Simulation summary

Q: What does HSE06 give for C11H10N2O2S2 (space group P-1)?
A: The calculated minimum direct band gap is 3.37 eV and the calculated Eg (with SOC) is 3.26 eV.

Q: What does SCAN give for trigonal Zr2TiVS8 (space group #164) (at 4 GPa)?
A: The calculated electronic band gap is 0.00 eV.

Task: estimate the r2SCAN result for tetragonal Hf2Ga3 (space group #83).
Answer: nearest-neighbour Ga–Ga distance 2.71 angstrom and distance between the nearest hafnium and gallium atoms 2.72 angstrom

Q: What does r2SCAN give for rhombohedral ThHfCo2H6 (space group #166)?
A: The Fermi-level density of states g(EF) in the presence of SOC is 0.07 per eV per atom.

Task: estimate the r²SCAN+SOC result for electrons in Zn2SnO4 (space group P4122).
Answer: thermopower S with 1e+18 carriers/cm³ at 900 K -457 uV/K, thermopower S with 1e+19 carriers/cm³ at 900 K -263 uV/K and thermopower S with 1e+20 carriers/cm³ at 900 K -101 uV/K

Task: estimate the r2SCAN result for trigonal Cs2Ga2Sb2O7 (space group #164).
Answer: electric field gradient Vzz at Cs 4.08 ×10²¹ V/m², asymmetry parameter of the electric field gradient at Cs 0.00, Cs quadrupolar coupling magnitude 0.338 MHz, highest Cs NQR frequency 0.072 MHz, electric field gradient Vzz at Ga -1.98 ×10²¹ V/m² and asymmetry parameter of the electric field gradient at Ga 0.00

Q: What does r2SCAN give for MnNi4Ir (space group Cmmm)?
A: The mean imaginary dielectric constant ε₂ due to interband transitions at wavelengths of 800 to 2500 nm is 61.

Task: estimate the r2SCAN result for cubic TiMnFeSi (space group #216).
Answer: ε″ (interband, 0.5 eV) 26, ε″ (interband, 0.75 eV) 5.4, ε″ (interband, 1 eV) 5.9, ε″ (interband, 1.25 eV) 10, ε″ (interband, 1.5 eV) 14 and ε″ (interband, 2 eV) 27

Task: estimate the HSE06 result for a defect pair of substitutional Au and substitutional N (Au_Si–N_Si) in c-Si (remark: another spin is within 0.1 eV).
Answer: net spin magnetic moment ms at defect charge 0 2 Bohr magnetons

Q: What does PBEsol give for hexagonal Zn7Al (space group #187)?
A: The incompressibility is 82 GPa.

Q: What does r²SCAN+D3(BJ) give for orthorhombic YGa2AlN4 (space group #25) (lattice parameters set to ScGa2AlN4 values)?
A: The min. optical phonon freq. at Γ (imag. as negative) is 104.7 cm⁻¹, the average high-frequency dielectric constant is 5.645 and the directionally averaged long-wavelength refractive index is 2.376.

Q: What does r2SCAN give for tetragonal BaSr3Nb4O12 (space group #123)?
A: The plasma frequency ωp is 4.76 eV, the rms Fermi velocity ⟨v_F²⟩^(1/2) is 6.94 ×10⁵ m/s, the ρ0λ product is 15.0 ×10⁻¹⁶ Ω m², the minimum plasma frequency is 4.75 eV, the largest principal plasma frequency is 4.78 eV and the ρ0λ along the best axis is 15.0 ×10⁻¹⁶ Ω m².

Task: estimate the r2SCAN result for Hf2TaSi2 (space group P4/mbm).
Answer: unscreened Drude plasma energy 3.74 eV, lowest of the three principal unscreened plasma energies 3.48 eV, lowest bulk plasmon energy 19.34 eV, solar absorptance αs (opaque) 47 %, daylight transmission at 10 nm thickness 28 % and hyperbolic bandwidth 0.00 eV

Q: What does HSE12 give for a neutral Ge monovacancy (V_Ge) in hexagonal Zr3Nb2Ge3 (space group #193) (32 atoms per supercell)?
A: The density of states within about 0.4 eV of the Fermi energy is 0.417 states/eV per atom.

Q: What does r2SCAN give for a (001)-oriented orthorhombic CaPb2O3 surface (space group #62)?
A: The surface formation energy is 0.32 J/m².

Q: What does r2SCAN give for tetragonal TaCoZn2 (space group #99)?
A: The unscreened Drude plasma energy is 4.59 eV, the lowest of the three principal unscreened plasma energies is 3.99 eV, the lowest bulk plasmon energy is 16.04 eV, the solar absorptance αs (opaque) is 44 %, the daylight transmission at 10 nm thickness is 26 % and the hyperbolic bandwidth is 0.00 eV.

Q: What does PBEsol give for tetragonal Ir2Ni3Pt9Ag2 (space group #139) (remark: doubtful)?
A: The density of states within about 0.4 eV of the Fermi energy is 1.250 states/eV per atom.

Task: estimate the r²SCAN+rVV10 result for monoclinic C14H12CdN4OS2 (space group #15).
Answer: me* 2.40 m_e

Task: estimate the r²SCAN+rVV10 result for monoclinic ordered MgI1.5Br0.5 (space group #12).
Answer: average net Bader charge per Mg atom 1.69 e, average net Bader charge per I atom -0.83 e and average net Bader charge per Br atom -0.88 e

Task: estimate the r²SCAN+D4 with independent particles and HSE06's gap result for rhombohedral YSb3Te6 (space group #160).
Answer: spread in the absorption edge across light polarizations 0.02 eV, maximum theoretical power conversion efficiency (PCE) of a solar absorber layer 500 nm thick 22.7 %, electronic contribution to the relative permittivity at the independent-particle level 25.34 and optical absorption coefficient α at 589 nm 70.79 per μm

Task: estimate the r2SCAN result for orthorhombic Sn2O(CN2) (space group #56).
Answer: mean on-site force constant Φii of Sn 147 N/m, mean on-site force constant Φii of C 862 N/m, mean on-site force constant Φii of O 164 N/m and mean on-site force constant Φii of N 484 N/m

Q: What does r2SCAN give for AgCrHfS4 (space group Imma)?
A: The silver 4d occupation number per atom is 9.8, the barycentre of the filled part of the Ag 4d band referenced to the valence band edge Ev is -3.34 eV, the chromium 3d occupation number per atom is 4.7, the barycentre of the filled part of the Cr 3d band referenced to the valence band edge Ev is -2.31 eV, the hafnium 5d occupation number per atom is 2.5 and the sulfur 3p occupation number per atom is 4.7.

Q: What does r2SCAN give for rhombohedral Nb2VFe3 (space group #166)?
A: The resistivity–mean free path product along the worst axis is 32.7 ×10⁻¹⁶ Ω m².

Q: What does r²SCAN+rVV10 give for Ba2SrBi2 (space group P-3m1) (at 300 K)?
A: The a-axis phonon thermal conductivity κph is 0.84 W/mK, the κL,b is 0.84 W/mK and the phonon thermal conductivity parallel to c is 1.1 W/mK.